First-principles data

At the r2SCAN+rVV10 shifted to the HSE06 gap level, LaAgTe$_{2}$ (space group Amm2, #38) shows an index of refraction along a at a wavelength of 589 nm of 3.63, an index of refraction for b-polarized light (589 nm) of 3.61 and a RI at 589 nm (along c) of 3.42.